compound, symmetry, method, second-order elastic constant C11 [GPa], second-order elastic constant C12 [GPa], second-order elastic constant C44 [GPa]
La3Ga5O12, Ia-3d, r²SCAN, 264, 109, 75.1